DFT results

| formula | space group | theory | result |
|---|---|---|---|
| VGe2–Ge(001) interface | - | r2SCAN with HSE06 band edges | φ_Bn 0.60 eV; φ_Bp 0.05 eV |
| tetragonal Pt3Ru | P4/nmm | r²SCAN | elastic constant C11 498 GPa; elastic constant C12 153 GPa; elastic constant C13 222 GPa; elastic constant C33 389 GPa; elastic constant C44 73.0 GPa; elastic constant C66 71.4 GPa |